First-principles data

Formula; Space group; Case; Theory; Remark; Result
Cu6 Pd12 Se1; R-3; -; r2SCAN meta-GGA; -; formation energy per atom -0.1 eV atom⁻¹
C2 Hf1 Ti1; Pmmn; -; rev-vdW-DF2; -; formation energy per atom -1.0 eV atom⁻¹
Au1 Ba1 Ge2 Sn1; I4mm; -; r2SCAN meta-GGA; -; "ε″ (interband, 3 eV) 15; ε″ (interband, 5 eV) 7.0"
Os2 Si2 Th1; I4/mmm; -; r2SCAN meta-GGA; -; "reflectivity (450 nm) 40 %; reflectivity (550 nm) 40 %; reflectivity (633 nm) 36 %; reflectivity (650 nm) 37 %"
PbGaF5; I4/m; -; r2SCAN meta-GGA; -; CBM effective mass 0.78 m_0
baddeleyite-type NbON; P21/c; start: HSE06; G0W0 from HSE06 (with r2SCAN's spin-orbit coupling added); -; "min. Eg^dir (G0W0+SOC, HSE06 start) 2.92 eV; smallest vertical gap relative to the band gap Eg, both from HSE06-based G₀W₀ with spin-orbit effects included 0.11 eV"
Al2 La2 Ni1 Pd3; P3m1; -; r2SCAN meta-GGA; -; "elastic constant C11 154 GPa; elastic constant C12 72.7 GPa; elastic constant C13 61.2 GPa; elastic constant C33 110 GPa; elastic constant C44 25.5 GPa; elastic constant C14 2.5 GPa"
Ca6Cu2AuBi3; Immm; -; GGA-PBEsol; -; atomic volume 26 A^3/atom
Ba2 Ca1 Cr2 F14; P2/c; -; r2SCAN+U; -; "E above hull 83 meV/atom; volumetric mass density 3.99 g/cm3"
Pd2 Sn1 Y2; P4/mbm; -; r2SCAN meta-GGA; -; "elastic constant C11 142 GPa; elastic constant C12 69.1 GPa; elastic constant C13 80.1 GPa; elastic constant C33 119 GPa; elastic constant C44 37.0 GPa; elastic constant C66 37.6 GPa"
At1 Ba1 Cl1; Pnma; -; r2SCAN+rVV10; -; "mean net atomic charge of Ba from Bader analysis 1.54 e; mean net atomic charge of At from Bader analysis -0.71 e; mean net atomic charge of Cl from Bader analysis -0.84 e"
Bi6 Ir1 Rh1; P-1; -; r2SCAN+rVV10; -; "spectral extent of optical hyperbolicity 0.00 eV; average interband contribution to Im(ε) in the 800–2500 nm range 45"
AgPbInCl6; P-31c; -; r2SCAN+rVV10; -; "nearest-neighbour In–Cl distance 2.53 Å; nearest-neighbour Ag–Cl distance 2.71 Å; nearest-neighbour Pb–Cl distance 2.89 Å"
In1 Ru1 Zr2; P4/mmm; under an applied pressure of 8 GPa; GGA-PBEsol; without LO-TO splitting; maximum zone-center phonon frequency (no LO-TO splitting) 223 cm^-1
Cu3AsSe4; I-42m; +1.5% biaxial strain in the (110) plane, other dimensions held; GGA-PBEsol; -; "DOS within ~0.2 eV of EF 0.376 states/eV per atom; total energy per atom referenced to zero strain 3.762 meV/atom; half-trace of the in-plane stress tensor (compression negative) 2.296 GPa"
Bi1 Li1 Mg2 Na2 O6; C2/m; -; r2SCAN meta-GGA; -; "hole mass 13° off the ab-plane normal 2.6 m_0; hole band mass in a direction inclined at 13° to [100] 5.9 m_0; mh* along b 11 m_0"